DFT results

TeBrCl (P2<sub>1</sub>/c, #14), light: 520, lifetime: 1, gap: HSE06, bands: semilocal by a photovoltaic cell's simulation (drift-diffusion, with HSE06's gap and AMSET on r2SCAN's bands) -> η<sub>PV</sub> (520 nm laser illumination) 39.6 %, open-circuit photovoltage under laser excitation at 520 nm 1.16 V, short-circuit current density J<sub>sc</sub> normalized to laser irradiance at 520 nm 411 mA/W, PV cell fill factor under monochromatic laser light at 520 nm 83 %